Computed values

Calculations on MAX-phase Ti$_2$GeC with r2SCAN meta-GGA yield a mean vibrational wavenumber of the Ti sublattice of 283 1/cm, a mean vibrational wavenumber of the Ge sublattice of 145 1/cm and a mean vibrational wavenumber of the C sublattice of 596 1/cm.
With r2SCAN meta-GGA, we obtain for TiRuGe (space group P-62m) a C11 of 326 GPa, a C12 of 154 GPa, a C13 of 150 GPa, a C33 of 259 GPa and a C44 of 89.8 GPa.
Calculations on orthorhombic LuK$_3$Sb$_2$ (space group Ibam) (for T = 300 K) with r²SCAN+rVV10 yield an ω at 50% κ$_{ph}$ accumulation of 23 1/cm and an ω at 90% κ$_{ph}$ accumulation of 80 1/cm.
Calculations on negative charge carriers (e⁻) in orthorhombic RhAgGeS$_4$ (space group Imma) with r²SCAN + spin-orbit coupling (remark: The undoped crystal's own electrons and holes change the coefficient by 10 μV/K or more up to 10¹⁸ per cm³ at 900 K, and the second set's often at heavier doping and lower temperature too. Those values hang on the gap, and on giving electrons and holes the same relaxation time. r2SCAN usually makes a gap too narrow. HSE06 gives these bands a gap of 1.52 eV) yield a maximum PF/τ at 300 K of 15 ×10¹⁰ W/(m K² s), a maximum PF/τ at 600 K of 48 ×10¹⁰ W/(m K² s) and a maximum PF/τ at 900 K of 73 ×10¹⁰ W/(m K² s).
Calculations on a (110)-oriented surface of monoclinic Al$_2$Ca$_3$As$_4$ (space group C2/c) (outermost layer Ca, subsurface As, from the bulk band edges) with r2SCAN meta-GGA yield an E$_{vac}$ − E$_{CBM}$ of 2.06 eV.
Calculations on rhombohedral Bi$_2$AsP (space group R3m) with r²SCAN+rVV10 yield a CIELAB lightness L* of 78, a CIE 1976 a* coordinate of -3, a CIELAB b* of -5 and a CIELAB chroma of 6.
With Meep, on r²SCAN with the gap of G0W0@r²SCAN, we obtain for tetragonal ZrPd$_2$S$_4$ (space group I4$_1$/a) (gap: G0W0, wavelength: 248, period: 100, width: 30, height: 150) an extinction ratio of the wire-grid polariser at a wavelength of 248 nm of 39.3 dB and a wire-grid polarizer transmittance at 248 nm of 42 %.
With r2SCAN meta-GGA, we obtain for rhombohedral AlScY$_2$S$_6$ (space group R3) an n-type DOS effective mass of 3.6 m_e, a conduction band effective density of states N$_c$ at 300 K of 1.7e+20 cm⁻³, an E$_{CB2}$ − E$_{CB1}$ of 0.32 eV, a m$_h$ of 0.83 m_e, a m$_h$* (DOS) of 0.91 m_e and a N$_v$ at 300 K of 2.2e+19 cm⁻³.